DFT results

thallium lanthanum oxide (Tl₃LaO₆) [Ia3̄, No. 206]
functional: HSE06
calculated E_g: 1.31 eV